Computed values

Sr2SnBiP in P21/m
functional: r2SCAN+rVV10
shear modulus: 13.3 GPa
E: 35.4 GPa
Poisson ratio (ν): 0.33
density: 5.23 g/cm³
incompressibility K: 33.7 GPa
universal anisotropy factor AU: 1.5

monoclinic Al4N2PSb in #8
functional: DFT-r2SCAN
remark: doubtful: the cells may differ in a second way, such as a distortion that only some of them made, so their differences needn't come from the stated change
density: 3.744 g/cm³
mean nearest-neighbour distance: 2.057 Å
average distance between Sb and its 4 nearest neighbours: 3.008 Å